Calculated properties

crystal; space group; system; functional; remark; highest zone-center phonon frequency [cm⁻¹]; experiment
orthorhombic HfSnS3; Pnma, #62; -; r2SCAN+rVV10; without LO-TO splitting; 336; -
tetragonal IrNi4; I4/mmm, #139; -; SevenNet-l3i5 (machine-learned potential); without LO-TO splitting; 260; -
hexagonal AgAuIn2O4; P-6m2, #187; -; DFT-r2SCAN; without LO-TO splitting; 659; -
triclinic BaSm5Al3Si9ON20; P1, #1; -; DFT-HSE06; without LO-TO splitting; 993; -
tetragonal K2RbPS4; I-42m, #121; -; DFT-r2SCAN; without LO-TO splitting; 531; -
tetragonal LiAgAl2Se4; I-4, #82; -; DFT-HSE06; without LO-TO splitting; 370; -
AgCd2AlTe4; I-42m; at 1.5 GPa; PET-MAD-S 1.6+D3(BJ) (machine-learned potential); without LO-TO splitting; 314; -
C; Fd-3m; -1.5% uniaxial strain along [110]; DFT-PBEsol; without LO-TO splitting; 1348; unstrained C (diamond, Fd-3m): highest zone-centre phonon = 1332 cm⁻¹ (single crystal, Raman)